{"formula": "AgCl6ScTl", "sg": "C2", "xc": "r2SCAN+rVV10", "M_tot per f.u. [μ_B]": 0.00}
{"formula": "As2BaCo2", "sg": "I4/mmm", "xc": "PW91", "remark": "other calculations of this phase find no net moment", "M_tot per f.u. [μ_B]": 0.50}
{"formula": "Zr2CuPdAl2", "sg": "C2/m", "xc": "optB88-vdW", "remark": "doubtful: a missing or small moment may come from starting with too little spin, or none", "M_tot per f.u. [μ_B]": 0.00}
{"formula": "Cs2FeTe3", "sg": "Cmcm", "xc": "r2SCAN+rVV10", "M_tot per f.u. [μ_B]": 0.00}
{"formula": "Ge4MoV", "sg": "C2/m", "xc": "r2SCAN", "M_tot per f.u. [μ_B]": 0.00}
{"formula": "Gd4Zn3Si5", "sg": "Pmm2", "xc": "r2SCAN", "M_tot per f.u. [μ_B]": 0.00}
{"formula": "Sc2Ge2O7 (scandium pyrogermanate)", "sg": "Fd-3m", "xc": "r2SCAN", "M_tot per f.u. [μ_B]": 0.00}
{"formula": "Cs2MnF4 (cesium tetrafluoromanganate(II))", "sg": "I4/mmm", "xc": "HSE06", "M_tot per f.u. [μ_B]": 0.00}
{"formula": "Pb3SSe3Tl", "sg": "Pm-3m", "xc": "r2SCAN", "M_tot per f.u. [μ_B]": 0.00}
{"formula": "Ag2ZnI4 (silver tetraiodozincate)", "sg": "I-4", "xc": "PBE", "M_tot per f.u. [μ_B]": 0.00}
{"formula": "SrAlSi", "sg": "P-6m2", "xc": "r2SCAN+rVV10", "M_tot per f.u. [μ_B]": 0.00}
{"formula": "CaBeO2", "sg": "P3121", "xc": "r2SCAN", "M_tot per f.u. [μ_B]": 0.00}